First-principles data

At the r2SCAN level, Al2Hg2ScBa (P-3m1) shows a calculated density of 7.019 g/cc, an average distance from each atom to its closest neighbor of 2.903 Å, a cell parameter a of 4.624 Å, a c lattice constant of 8.144 Å and a ⟨d⟩ from the Sc site to its 12 NNs of 3.066 Å.
According to r2SCAN, NbW3C2N2 (Pmm2) has a calculated density of 13.78 g/cc, an average distance from each atom to its closest neighbor of 2.185 Å, a cell parameter a of 2.847 Å, a lattice parameter b of 2.923 Å, a c lattice constant of 10.09 Å and a ⟨d⟩ from the W site to its 6 NNs of 2.193 Å.
According to r2SCAN, Co3In (P4/nmm) has a calculated density of 8.34 g/cc, an E_hull (compound itself excluded from the hull) of 35 meV per atom, a cohesive energy E_c of 4.11 eV/atom and a N(E_F) of 0.58 per eV per atom.
At the HSEsol level, CuAg4Na19Ge8Se28 (P1) shows a calculated density of 4.11 g/cc.
At the r2SCAN level, Co2VSi (Fm-3m) shows a calculated density of 7.33 g/cc, an E_hull (compound itself excluded from the hull) of -59 meV per atom, a cohesive energy E_c of 5.16 eV/atom and a N(E_F) of 0.67 per eV per atom.
At the r2SCAN level, Ta7Sb (Im-3m) shows a calculated density of 15.83 g/cc, a cohesive energy E_c of 7.32 eV/atom and a N(E_F) of 0.685 per eV per atom.
At the r2SCAN level, Ga3Co2Tm (P6/mmm) shows a calculated density of 9.07 g/cc, an E_hull (compound itself excluded from the hull) of 29 meV per atom and a N(E_F) of 0.45 per eV per atom.
According to r2SCAN, AlNiHf (Imma) has a calculated density of 9.71 g/cc, an E_hull (compound itself excluded from the hull) of 95 meV per atom, a cohesive energy E_c of 5.45 eV/atom and a N(E_F) of 0.69 per eV per atom.